## orthorhombic intermetallic Pt₂Pd₂In (Immm)
r²SCAN+D3(BJ) results
cell volume: 156.9 Å³
number of formula units Z: 2
volume per atom: 15.69 Å³

## tetragonal intermetallic MoCrPt₆ (P4/mmm)
PBEsol results
cell volume (Z = 1): 118.3 Å³
volume per atom: 14.78 Å³

## NbRuBi (F-43m)
r²SCANh results
cell volume (Z = 4): 244.5 Å³

## Sr2NBr (R-3m)
PBE+D3(BJ) results
cell volume (hexagonal axes, 12 atoms): 291.0 Å³